[r²SCAN] Mg4NiGe (Cmce): shear modulus μ = 40 GPa, E = 99 GPa
[r²SCAN+rVV10] I-42d SiO2(001) on Fm-3m LiBr(100): shortest nearest-neighbor distance across the interface = 1.77 Å
[r²SCAN] cobalt diphosphide (P2₁/c, #14): max. polar LO freq. = 490 1/cm
[r²SCAN] Ga₃Cu₄PtLa₂ (P4̄m2, #115): distance between the nearest copper and gallium atoms = 2.45 Å, distance between the nearest platinum and copper atoms = 2.54 Å, distance between the nearest lanthanum and copper atoms = 3.21 Å
[r²SCAN+rVV10] BiAuLa (C2/m, #12): average imaginary part of the interband relative permittivity (800–2500 nm) = 23
[r²SCAN] CdSnGe2O6 (C2/c), (001) surface, 10.5 Å film: surface EA = 3.87 eV
[r²SCAN] ZrBa₂O₃ (Immm, #71): shear modulus μ = 44.2 GPa, E = 113 GPa, Poisson's ratio = 0.27, density = 5.97 g cm⁻³, bulk modulus = 76.2 GPa, universal anisotropy = 0.76
[r²SCAN+rVV10] TiNiF₈ (Pnma, #62): density = 3.76 g cm⁻³, energy above the convex hull of competing phases = 1 meV/atom, cohesive energy (E_coh) = 4.32 eV per atom